First-principles data

SrAg2Te2(0001) (#164), terminated by Ag over Te, from the bulk band edges | r2SCAN+rVV10 | surface electron affinity: 3.6 eV
Sc2Fe3Al (#194) | r2SCAN | states at the Fermi level per eV per atom of its element (Sc 3d): 0.55 | states at the Fermi level per eV per atom of its element (Fe 3d): 0.57 | states at the Fermi level per eV per atom of its element (Al 3p): 0.49
MoP (P-6m2), dilute Mn solute | r2SCAN (remark: it replaces Mo; with a chemical potential of -1.16 eV for the replaced atom) | heat of solution from its element: -0.21 eV
GaAl2PN2 (#156) | PET-OMAD-S (machine-learned potential) | shear modulus (Hill average): 64.59 GPa | Young's modulus (Hill average): 166.5 GPa | elastic constant C11: 212.6 GPa | elastic constant C12: 89.21 GPa | elastic constant C13: 71.92 GPa | elastic constant C33: 301.9 GPa